Calculated properties

MgCr2C in P63/mmc (double counting: fixed, bands: pbesol, kelvin: 600) was studied in PBEsol+DMFT at 600 K with a fixed double counting, where its magnetic-ion contribution to the states at the poorer edge of the DMFT gap (0 if there is no gap or a wide band sets it) equals 0.00 % and its electronic heat capacity coefficient by DMFT equals 20 mJ/(mol K²).